DFT results

Q: What does r2SCAN+rVV10 give for rhombohedral Sc₂(CN₂)₃ (No. 167)?
A: The largest longitudinal-mode acousto-optic figure of merit is 5.92 10⁻¹⁵ s³/kg, the maximum Brillouin figure of merit n⁷p²/(ρv) is 591.5 10⁻⁹ m² s/kg, the dn_avg/dP is 7.31 10⁻³ per GPa and the stress-optical constant C_max is 29.1 per TPa.